Computed values

1. O₈RbS₂Tl (space group R32): DFT (r2SCAN) maximum clamped-ion Pockels coefficient 1.25 pm/V